DFT results

Within r2SCAN meta-GGA, defect chalcopyrite cadmium thiogallate is found to have a calculated smallest direct band-gap energy Eg,dir of 2.73 eV. In the lab, it shows a smallest direct gap of 3.44 eV (direct, optical absorption).
CuScSe2 (P3m1) was studied in QSGW, where its smallest direct gap from quasiparticle self-consistent GW equals 2.57 eV.
Li3N (P6/mmm) was studied in DFT (PBE), where its net magnetization equals 0.00 Bohr magnetons per atom.
FrFeF3 (C2/c, no. 15) (double counting: following, kelvin: 600) was studied in PBEsol+DMFT at 600 K, paramagnetic, where its energy gap from paramagnetic DMFT equals 4.3 eV, its largest long-time local moment (z component, paramagnetic DMFT) equals 3.9 μB and its maximum DMFT instantaneous local moment √⟨m_z²⟩ equals 3.93 μB.
Within HSE06 hybrid DFT, cubic Sc2O3 (Ia-3) is found to have a calculated smallest direct band-gap energy Eg,dir of 5.70 eV. Experiment gives Sc2O3 (Ia-3) a band gap of 6.0 eV (approximate).
lanthanum oxyselenide (I4/mmm, no. 139) was studied in DFT (PBE), where its net magnetization equals 0.00 Bohr magnetons per atom.
Re3Os4N (P-6m2, no. 187) was studied in r2SCAN meta-GGA, where its intrinsic (phonon-limited) resistivity along the easy transport direction at room temperature equals 16.65 uOhm cm, its ρ_max/ρ_min over crystal directions equals 1.41, its r2SCAN electron-phonon resistivity at 77 K in the Ziman approximation equals 2.45 uOhm cm, its temperature coefficient of the phonon-limited resistivity at room temperature in r2SCAN equals 0.38 % per K, its τ_Drude (300 K, r2SCAN) equals 7.3 fs and its ħω_p (r²SCAN) equals 6.03 eV.
Within r2SCAN+rVV10, Nb4C2PCl2 (R3m, no. 160) (wavelength: 633, thickness: 10) is found to have a lowest of the three principal plasma energies of 0.72 eV, a reflectivity R(λ = 633 nm) of 53 %, a localised surface plasmon Q factor (−ε1/ε2) for 633 nm light of 0.00, a L* of 74, an a* (redness/greenness) of 1 and a CIELAB b* of 12.